Formula	Space group	Method	Result
cubic perovskite BaNbO3	Pm-3m	PBEsol	unit cell volume 67.85 Å³; number of formula units Z 1
bcc chromium	-	TPSS	unit cell volume (2 atoms) 22.36 Å³